With HSE06, we obtain for orthorhombic Bi2TiO5 [Pnma] (carriers: electrons) a least vertical distance from the electrons' band to the next, near its edge, in HSE06, up to 5 eV of 0.00 eV.
With HSE06, we obtain for AgAlTe2 [I-42d] (carriers: electrons) a least vertical distance from the electrons' band to the next, near its edge, in HSE06, up to 5 eV of 0.58 eV.
Calculations on hexagonal SrIn2P2 [P63/mmc] with HSE06 yield a least vertical distance from the electrons' band to the next, near its edge, in HSE06, up to 5 eV of 0.73 eV.
Calculations on monoclinic ZnAuGaS3 [Cm] with HSE06 yield a least vertical distance from the electrons' band to the next, near its edge, in HSE06, up to 5 eV of 1.79 eV.